First-principles data

compound & space group & method & remark & result \\
\hline
NiAlS2 & I212121 & DFT-r2SCAN & - & unit cell volume (16 atoms) 284.2 Å³ \\
Ba8Y4Cu12O25 & Pmmm & DFT-r2SCAN & - & unit-cell volume 700.7 Å³; number of atoms in the cell 49 \\
TiFe6Ge4Si2 & P6/mmm & HSE12s & doubtful: this method may have relaxed the cell to another structure than the given one & unit cell volume 188.9 Å³; number of atoms in the cell 13 \\
AlB2-type molybdenum diboride & - & DFT-PBEsol & - & cell volume 25.84 Å³; number of formula units Z 1 \\
GePdO2 & Imma, no. 74 & DFT-PBE & - & volume of the conventional unit cell (16 atoms) 220.9 Å³; volume per atom 13.81 Å³ \\
Sc3AlN4 & Pmmm, no. 47 & MACE-MPA-0 (machine-learned potential) & - & unit-cell volume 86.52 Å³; number of formula units Z 1 \\
Zn4Sn3GeN8 & P1 & HSE12s & - & unit-cell volume 204.7 Å³; number of formula units Z 1 \\
B1 indium antimonide & - & DFT-r2SCAN & - & unit cell volume (8 atoms) 225.3 Å³ \\
Pt3In3Ga2 & Pmm2, no. 25 & PET-OMat-S (machine-learned potential) & - & conventional cell volume (8 atoms) 163.9 Å³ \\
CsTlNaYCl6 & F-43m & optB88-vdW & - & volume of the unit cell 1201 Å³; number of atoms in the cell 40 \\
WMo2ReS8 & Pmm2 & rev-vdW-DF2 & - & cell volume V (12 atoms) 214.1 Å³; volume per atom 17.84 Å³ \\
TiCuAl2 & P4/mmm, no. 123 & DFT-r2SCAN & - & volume of the conventional unit cell 57.80 Å³; number of atoms in the cell 4 \\
Al8Ta6O27F & P1, no. 1 & DFT-r2SCAN & - & volume of the unit cell 427.1 Å³; number of formula units Z 1; volume per atom 10.17 Å³ \\
BaPdAg2 & R-3m, no. 166 & PET-OMat-S (machine-learned potential) & - & cell volume V (hexagonal axes, 12 atoms) 324.2 Å³ \\
Na2H(OH) & Pnma & DFT-PBE & - & cell volume (20 atoms) 276.2 Å³; volume per atom 13.81 Å³ \\
Nb2WSi2 & P4/mbm, no. 127 & PET-OMat-S (machine-learned potential) & - & volume of the conventional unit cell 155.3 Å³; number of formula units Z 2; volume per atom 15.53 Å³ \\
Cd7S6Se & R3m, no. 160 & DFT-PBEsol & - & volume of the conventional unit cell (hexagonal axes) 1057 Å³; number of formula units Z 3; volume per atom 25.16 Å³ \\
GaBAs2 & P3m1, no. 156 & PBE+D3 & - & volume of the conventional unit cell 147.6 Å³; number of formula units Z 2 \\
GeF4 & I4/mmm & PET-OMat-S+D3(BJ) (machine-learned potential) & - & cell volume V (Z = 2) 127.6 Å³ \\
Ce3InN & Pm-3m & DFT-r2SCAN & - & unit cell volume 124.5 Å³; number of formula units Z 1 \\
Pt2Ag3 & I4/mmm, no. 139 & EAM (force field) & - & cell volume (10 atoms) 156.8 Å³ \\
InMgBiH6 & P3m1, no. 156 & WC & - & volume of the unit cell 122.3 Å³; number of formula units Z 1; volume per atom 13.58 Å³ \\
Y6Al2C & Fm-3m & SCAN+rVV10 & - & cell volume V (36 atoms) 904.6 Å³ \\
C12H12Br2Cl2AuN2 & P-1, no. 2 & HSE06+D3(BJ) & - & cell volume (Z = 1) 380.9 Å³ \\
vanadium carbide & P6_3/mmc, no. 194 & DFT-PBEsol & - & conventional cell volume 72.60 Å³; number of formula units Z 4; volume per atom 9.075 Å³ \\
BaPaTaO6 & P-31c, no. 163 & DFT-r2SCAN & - & volume of the unit cell 308.9 Å³; number of atoms in the cell 18 \\
Zn2SeTe & R3m, no. 160 & DFT-PBEsol & - & unit cell volume (hexagonal axes, 12 atoms) 301.8 Å³; volume per atom 25.15 Å³ \\
InAlN2 & P3m1, no. 156 & DFT-PBE & - & volume of the unit cell 158.8 Å³; number of atoms in the cell 12; volume per atom 13.23 Å³ \\
tritungsten carbide & Pnma, no. 62 & PET-OMat-S (machine-learned potential) & - & unit-cell volume 211.0 Å³; number of atoms in the cell 16 \\
Nb8Mn & I4/mmm, no. 139 & DFT-r2SCAN & - & volume of the conventional unit cell 308.5 Å³; number of atoms in the cell 18 \\
CsCl-type sodium fluoride & - & DFT-HSE06 & - & unit-cell volume (Z = 1) 22.46 Å³ \\
BaNpO4(OH)·H2O & P-1 & DFT-r2SCAN & - & unit cell volume 288.6 Å³; number of atoms in the cell 22 \\